Compound & Space group & Functional & Result \\
\hline
Sr2Pt4InAs3 & P-4m2 & DFT-r2SCAN & free-carrier plasma frequency 4.16 eV; √⟨v_F²⟩ 4.89 ×10⁵ m/s; λ × ρ$_0$ 14.8 ×10⁻¹⁶ Ω m²; minimum plasma frequency 3.01 eV; ħω_p (max) 4.63 eV; ρ × λ (best axis) 12.3 ×10⁻¹⁶ Ω m² \\
Y$_6$Te$_3$Se$_2$S & C2/m & r2SCAN+rVV10 & free-carrier plasma frequency 2.54 eV; √⟨v_F²⟩ 4.56 ×10⁵ m/s; λ × ρ$_0$ 37.8 ×10⁻¹⁶ Ω m²; minimum plasma frequency 1.35 eV; ħω_p (max) 3.12 eV; ρ × λ (best axis) 26.3 ×10⁻¹⁶ Ω m² \\
CrGe$_2$ & Pnma & DFT-r2SCAN & free-carrier plasma frequency 3.39 eV; √⟨v_F²⟩ 4.63 ×10⁵ m/s; λ × ρ$_0$ 20.3 ×10⁻¹⁶ Ω m²; minimum plasma frequency 1.71 eV; ħω_p (max) 5.20 eV; ρ × λ (best axis) 8.87 ×10⁻¹⁶ Ω m² \\
TiAsSe$_4$ & C2/m & r2SCAN+rVV10 & free-carrier plasma frequency 2.87 eV; √⟨v_F²⟩ 3.92 ×10⁵ m/s; λ × ρ$_0$ 26.1 ×10⁻¹⁶ Ω m²; minimum plasma frequency 1.40 eV; ħω_p (max) 3.93 eV; ρ × λ (best axis) 13.9 ×10⁻¹⁶ Ω m² \\
Fe$_3$Mn & Imm2 & DFT-r2SCAN & free-carrier plasma frequency 6.12 eV; √⟨v_F²⟩ 5.46 ×10⁵ m/s; λ × ρ$_0$ 9.33 ×10⁻¹⁶ Ω m²; minimum plasma frequency 5.93 eV; ħω_p (max) 6.39 eV; ρ × λ (best axis) 8.19 ×10⁻¹⁶ Ω m² \\
GaAuPt$_6$ & P4/mmm & DFT-r2SCAN & free-carrier plasma frequency 5.63 eV; √⟨v_F²⟩ 4.32 ×10⁵ m/s; λ × ρ$_0$ 7.28 ×10⁻¹⁶ Ω m²; minimum plasma frequency 5.42 eV; ħω_p (max) 5.73 eV; ρ × λ (best axis) 7.14 ×10⁻¹⁶ Ω m² \\
Mn$_5$Si & Amm2 & DFT-r2SCAN & free-carrier plasma frequency 3.48 eV; √⟨v_F²⟩ 3.52 ×10⁵ m/s; λ × ρ$_0$ 15.2 ×10⁻¹⁶ Ω m²; minimum plasma frequency 2.70 eV; ħω_p (max) 3.89 eV; ρ × λ (best axis) 12.5 ×10⁻¹⁶ Ω m² \\
GaZnCa & P6$_3$/mmc & DFT-r2SCAN & free-carrier plasma frequency 5.50 eV; √⟨v_F²⟩ 7.89 ×10⁵ m/s; λ × ρ$_0$ 13.5 ×10⁻¹⁶ Ω m²; minimum plasma frequency 4.51 eV; ħω_p (max) 7.07 eV; ρ × λ (best axis) 8.74 ×10⁻¹⁶ Ω m² \\
NpH2 & Fm-3m & DFT-r2SCAN & free-carrier plasma frequency 2.50 eV; √⟨v_F²⟩ 3.35 ×10⁵ m/s \\
MgSi & Cmcm & DFT-r2SCAN & free-carrier plasma frequency 5.82 eV; √⟨v_F²⟩ 8.79 ×10⁵ m/s; λ × ρ$_0$ 13.2 ×10⁻¹⁶ Ω m²; minimum plasma frequency 5.10 eV; ħω_p (max) 6.46 eV; ρ × λ (best axis) 10.6 ×10⁻¹⁶ Ω m² \\
PtPd$_7$Fe$_4$ & P$\bar{1}$ & DFT-r2SCAN & free-carrier plasma frequency 4.82 eV; √⟨v_F²⟩ 4.34 ×10⁵ m/s; λ × ρ$_0$ 12.7 ×10⁻¹⁶ Ω m²; minimum plasma frequency 4.28 eV; ħω_p (max) 5.16 eV; ρ × λ (best axis) 10.8 ×10⁻¹⁶ Ω m² \\
YAu2Zn3 & P6/mmm & DFT-r2SCAN & free-carrier plasma frequency 4.86 eV; √⟨v_F²⟩ 6.27 ×10⁵ m/s; λ × ρ$_0$ 16.2 ×10⁻¹⁶ Ω m²; minimum plasma frequency 4.20 eV; ħω_p (max) 5.97 eV; ρ × λ (best axis) 12.5 ×10⁻¹⁶ Ω m² \\